First-principles data

| crystal | symmetry | case | theory | remark | result |
|---|---|---|---|---|---|
| Pm-3m LiTl(100) on Cm InGa3N4(010) [wurtzite (11-20)] | - | - | r²SCAN+rVV10 | this method failed a lab check: work of separation | work of separation 1.51 J/m2 |
| PbV2O6 | P-31m | - | GGA-PBEsol | - | wavenumber of the lowest-lying optical phonon at the Brillouin zone centre (negative if imaginary) -311.9 cm^-1 |
| BaAl2Te4 | P4/nbm | nickel on the aluminum site (NiAl), 2c site (0.75, 0.25, 0) | r²SCAN+rVV10 with HSE06 band edges | - | PL band width W(300 K) for electron capture by the 0 state 0.32 eV |
| TaNi | Pm-3m | - | HISS | - | average volume per atom 14.1 Å3/atom |
| BaZnCoF7 | P2_1/c | - | r²SCAN+U | - | mass density 4.96 g/cm³; formation energy with respect to competing phases 3 meV atom⁻¹ |
| CoPd5Ge3 | R3m | - | r²SCAN | - | mass density 10.19 g/cm³; formation energy with respect to competing phases 39 meV atom⁻¹; energy of cohesion 4.50 eV/atom; total DOS at the Fermi energy 0.28 per eV per atom |
| Mg3Ag4Al2 | C2/m | - | r²SCAN | - | absorptive part of the interband relative permittivity at 0.5 eV 90; absorptive part of the interband relative permittivity at 0.75 eV 56; absorptive part of the interband relative permittivity at 1 eV 41; absorptive part of the interband relative permittivity at 1.25 eV 36; absorptive part of the interband relative permittivity at 1.5 eV 27; absorptive part of the interband relative permittivity at 2 eV 21 |
| ReBe16Sn7Ge8As32 | P-4 | - | r²SCAN | - | ΔEf -0.20 eV/atom |
| Na2MgSiO4 | Pc | - | perturbation theory (r²SCAN) | - | ε∞ (AMSET input) 2.4 |
| EuIrSn2 | Cmcm | (010) surface, 5.5 Å film | HISS | - | DOS near EF (about ±0.2 eV) 0.489 states/eV per atom; spin polarization near the Fermi level 12.03 %; maximum spin magnetic moment on a single atom 6.981 μ_B |
| V5Si | Cmmm | - | GGA-PBEsol | - | total magnetic moment per atom 0.00 Bohr magnetons per atom |
| Na2Lu2B2TeO10 | P2_1/c | - | r²SCAN | - | largest ωLO among the polar modes 1469 cm^-1 |
| U3O8(OH)2 | P-1 | - | r²SCAN | - | U rms displacement from equilibrium along a, ⟨u_a²⟩^(1/2), at 298 K 0.074 Å; u_rms(U) along b at 298 K 0.083 Å; √⟨u_c²⟩ of U at 298 K 0.086 Å; O rms displacement from equilibrium along a, ⟨u_a²⟩^(1/2), at 298 K 0.113 Å; u_rms(O) along b at 298 K 0.122 Å; √⟨u_c²⟩ of O at 298 K 0.119 Å |
| KGaH3BP2O10 | C2/c | - | r²SCAN | - | average volume per atom 10.2 Å3/atom |
| B7NP6 | R3m | - | vdW-DF2 | doubtful: it includes the strain energy of another functional's geometry | ΔEf -0.30 eV/atom |
| Ba5Ag2Ga | I4/mcm | - | r²SCAN | - | mean net atomic charge of Ba from Bader analysis 0.94 e; mean net atomic charge of Ag from Bader analysis -1.28 e; mean net atomic charge of Ga from Bader analysis -2.06 e |
| junction between ZnxCd1−xSe (x = 0.0625) and Cd0.5Mg0.5Se0.5Te0.5 on Zn0.125Cd0.875Se(001) | - | - | HSE06 with spin–orbit coupling | - | conduction band lineup (second layer measured from the first layer) 0.795 eV; valence band lineup (first layer measured from the second layer) -0.332 eV; calculated energy gap of the first layer 1.41 eV; calculated energy gap of the second layer 1.87 eV |
| non-crystalline Al2O3–HfO2–Nb2O5 (30.5 mol% Al2O3, 47.3 mol% HfO2, 22.1 mol% Nb2O5) | - | - | r²SCAN | a learned potential made the glass | low-frequency dielectric constant 15.314 |
| tetragonal SrO2(001) on a rhombohedral Al2O3(0001) substrate, fit 2 | - | - | r²SCAN+rVV10 | - | work of separation 1.05 J/m2; d_min (film–substrate) 1.85 Å; dipole-induced potential shift at the interface 0.118 eV |
| V2Ru3As2 | R3m | - | HSE | - | calculated minimum direct energy gap 0.79 eV |
| C4H12F10N2Th2 | P2_1/c | - | r²SCAN+rVV10 | - | pressure derivative of the band gap -6.7 meV/GPa; calculated band-gap deformation potential dE_g/d ln V 0.37 eV; calculated dE_g^dir/d ln V 0.30 eV; bulk modulus (K) 54.8 GPa |
| V2GaB | P6_3/mmc | - | GGA-PBEsol | - | ΔEf -0.40 eV/atom |
| TaMoN | P4/nmm | holes | r²SCAN with spin–orbit coupling | The undoped crystal's own electrons and holes change the coefficient by 10 μV/K or more up to 10²¹ per cm³ at 300 K, up to 10²¹ at 600 K and up to 10²¹ at 900 K, and the second set's often at heavier doping and lower temperature too. Those values hang on the overlap, and on giving electrons and holes the same relaxation time. r2SCAN can close a real gap. HSE06 gives these bands no gap | Seebeck coefficient S at T = 900 K and doping concentration 1e+18 cm⁻³ 7 μV K⁻¹; Seebeck coefficient S at T = 900 K and doping concentration 1e+19 cm⁻³ 7 μV K⁻¹; Seebeck coefficient S at T = 900 K and doping concentration 1e+20 cm⁻³ 6 μV K⁻¹; Seebeck coefficient S at T = 900 K and doping concentration 1e+21 cm⁻³ 4 μV K⁻¹ |
| RbAcRhO3 | C2/m | - | r²SCAN | - | total magnetic moment per atom 0.00 Bohr magnetons per atom |